monoclinic Mg6SeS5 [C2/m] by r2SCAN with HSE06 band edges => p type limit above valence band 0.21 eV, n type limit below conduction band 0.08 eV
trigonal SiC [P3m1] by r2SCAN with HSE06 band edges => p type limit above valence band -0.68 eV, n type limit below conduction band -1.80 eV
rhombohedral KTbS2 [R-3m] by r2SCAN+rVV10 with HSE06 band edges => p type limit above valence band 0.26 eV, n type limit below conduction band -0.66 eV
orthorhombic GeAsSe [Pnna] by r2SCAN+rVV10 with HSE06 band edges => p type limit above valence band 0.41 eV